Computed values

Formula, Space group, Method, Remark, Magnetic moment [μB per formula unit]
LiZn₂GaSe₄, I-42m, r²SCAN+rVV10, -, 0.00
BaGaSn, P3m1, r²SCAN+rVV10, -, 0.00
Co₅Fe₃, Cmmm, WC, -, 16.41
MgRh₂Ge, Fm-3m, r²SCAN+rVV10, -, 0.00
Co₂Ni₄Pt₃, C2/m, r²SCAN, -, 8.37
C₄H₁₆Br₃CeO₄, P-1, r²SCAN+rVV10, -, 1.00
CrB-type ThRu, -, PBE, -, 0.00
CrRe₄N₃, P-6m2, revTPSS, -, 0.00
Tc2Be, I4/mmm, r²SCAN, -, 0.00
Ba₂MnO₄, I4/mmm, r²SCAN, -, 0.00
Hg34Cd2O35(O3), C2, HSE06, -, 0.00
Ba₄Sb₂B₂Se₉, P2/m, r²SCAN+rVV10, -, 0.00
Li₂CoSi₄O₁₀, P2₁2₁2₁, r²SCAN+U, the magnetic order is undecided, 3.00
AlBO3, C2/c, PBEsol, -, 0.00
Fe2Rh3Sn, Cmmm, r²SCAN, -, 0.00
Mg₃CrRh₄, P4/mmm, r²SCAN, -, 0.00